Formula, Symmetry, Method, Number of electrons in occupied 5d states per La atom, Occupied La 5d band centre relative to EF [eV], Number of electrons in occupied 4f states per La atom, Occupied La 4f band centre relative to EF [eV], Number of electrons in occupied 5d states per Pt atom, Occupied Pt 5d band centre relative to EF [eV]
La6PtSn2, P-62m, DFT (r2SCAN), 2.2, -1.44, 0.1, -1.20, 8.8, -3.48